DFT results

- rhombohedral YScSe3 in R3c: r2SCAN+rVV10 distance to the convex hull 46 meV atom⁻¹, E_coh 5.37 eV/atom, density 4.72 g/cm³
- orthorhombic calcium dioxide in Immm, -2.25% biaxial strain in the (100) plane: PBEsol min. optical phonon freq. at Γ (imag. as negative) 217.7 cm⁻¹, direction-averaged lattice contribution to the thermal conductivity at 300 K 16.29 W m⁻¹ K⁻¹, average lattice thermal conductivity of the isotopically pure crystal at 300 K 16.46 W m⁻¹ K⁻¹
- Gd in Fm-3m: r2SCAN lightness in the CIE L*a*b* color space 74, color coordinate a* -1, CIELAB b* 1, chroma in the CIE L*a*b* colour space 1
- tetragonal CsLi2SbS4 in I-42m: r2SCAN+rVV10 S-site V_zz 19.3 ×10²¹ V/m², η_Q(S) 0.29, magnitude of the S quadrupole coupling constant 32.4 MHz, highest zero-field quadrupole resonance frequency of the S nuclei 16.4 MHz
- monoclinic SnIr2O7 in Pm: r2SCAN+rVV10 atomic volume 11.5 A^3/atom
- monoclinic Ca3CdZnAs2S2 in P21/m: r2SCAN+rVV10 ΔE_f -1.51 eV/atom
- tetragonal Na2SiMoN4 in I-4, on the lattice of Na2GeMoN4: HSE06 calculated band gap 3.39 eV
- tetragonal LuMo5 in P4/mmm: HSE12+SOC average DOS within approximately ±0.2 eV of the Fermi level 0.572 states/eV per atom